r2SCAN gives CeHO [#129] an energy above hull of 0.0 meV/atom, a cohesive energy of 5.42 eV/atom, a states at Fermi level of 0.13 per eV per atom, an unenhanced Sommerfeld coefficient of 0.93 mJ/(mol K²) and a density of 5.92 g/cm³.